First-principles data

When rhombohedral LiHF$_{2}$ in R-3m is calculated with r2SCAN meta-GGA, the mass per unit volume is 2.30 g/cm³, the E$_{compound}$ − E$_{competing}$ phases is -19 meV per atom and the cohesive energy E$_{c}$ is 3.88 eV/atom. Measurements on it find a density of 2.22 g/cm³.
When rhombohedral Rb$_{2}$Na$_{2}$HgBi$_{2}$ in R-3m is calculated with DFT (PBE), the mass per unit volume is 4.51 g/cm³, the E$_{compound}$ − E$_{competing}$ phases is 38 meV per atom and the cohesive energy E$_{c}$ is 1.59 eV/atom.
When Ba2BiTaO6 in R-3 is calculated with r2SCAN meta-GGA, the mass per unit volume is 8.00 g/cm³, the E$_{compound}$ − E$_{competing}$ phases is 10 meV per atom and the cohesive energy E$_{c}$ is 5.91 eV/atom.
When NaFeZr2F11 in C2/m is calculated with r2SCAN meta-GGA, the mass per unit volume is 3.62 g/cm³, the E$_{compound}$ − E$_{competing}$ phases is 5 meV per atom and the cohesive energy E$_{c}$ is 5.38 eV/atom.
We ran r2SCAN meta-GGA on BiPO4 in I-42m and found that its mass per unit volume is 6.56 g/cm³, its E$_{compound}$ − E$_{competing}$ phases is 33 meV per atom and its cohesive energy E$_{c}$ is 4.89 eV/atom. Experimentally, BiPO4 (P21/m) has a density of 6.323 g/cm³.
When elpasolite Cs$_{2}$KCrF$_{6}$ is calculated with r²SCAN+U+rVV10, the mass per unit volume is 4.41 g/cm³ and the E$_{compound}$ − E$_{competing}$ phases is -55 meV per atom.
When OsCl4 in P-31m is calculated with r2SCAN meta-GGA, the mass per unit volume is 4.22 g/cm³, the E$_{compound}$ − E$_{competing}$ phases is 38 meV per atom and the cohesive energy E$_{c}$ is 3.25 eV/atom. Experimentally, OsCl4 (phase not stated) has a density of 4.38 g/cm³ (293 K).
When cubic Mg$_{26}$NiO$_{27}$ in Fm-3m is calculated with r2SCAN meta-GGA, the mass per unit volume is 3.74 g/cm³, the E$_{compound}$ − E$_{competing}$ phases is 2 meV per atom and the cohesive energy E$_{c}$ is 5.25 eV/atom.
When orthorhombic Cs$_{2}$LiVS$_{4}$ in Fddd is calculated with r2SCAN meta-GGA, the mass per unit volume is 3.05 g/cm³, the E$_{compound}$ − E$_{competing}$ phases is 21 meV per atom and the cohesive energy E$_{c}$ is 3.83 eV/atom.
When orthorhombic AgAuS in Cmcm is calculated with DFT (PBEsol), the mass per unit volume is 9.386 g/cm³, the mean distance to the closest neighbouring atom is 2.386 Å, the a-axis lattice constant is 4.460 Å, the unit-cell edge length b is 7.168 Å, the unit cell dimension c is 7.457 Å and the mean bond length between the Au site and its 3 nearest neighbours is 2.507 Å. As measured, AgAuS (petrovskaite) has a density of 9.44 g/cm³ (X-ray density).
When rhombohedral UTeO$_{6}$ in R-3 is calculated with r2SCAN meta-GGA, the mass per unit volume is 6.60 g/cm³, the E$_{compound}$ − E$_{competing}$ phases is -14 meV per atom and the cohesive energy E$_{c}$ is 5.19 eV/atom.
We ran r2SCAN meta-GGA on cubic HfAs in Fm-3m and found that its mass per unit volume is 10.70 g/cm³, its E$_{compound}$ − E$_{competing}$ phases is 94 meV per atom, its cohesive energy E$_{c}$ is 5.67 eV/atom and its total DOS at the Fermi energy is 0.45 per eV per atom.